Computed values

Sn2Ag3Si3P6 (I-43m)
functional: r2SCAN meta-GGA
C_V at 50 K: 91 J/(mol K)
C_V at 100 K: 175 J/(mol K)
C_V at 200 K: 267 J/(mol K)
C_V at 298 K: 305 J/(mol K)
C_V at 600 K: 337 J/(mol K)
C_V at 1000 K: 344 J/(mol K)

Fe2MgO5 (Cmcm)
functional: r2SCAN+U
C_V at 50 K: 12.8 J/(mol K)
C_V at 100 K: 50.4 J/(mol K)
C_V at 200 K: 116.0 J/(mol K)
C_V at 298 K: 150.4 J/(mol K)
C_V at 600 K: 184.8 J/(mol K)
C_V at 1000 K: 193.6 J/(mol K)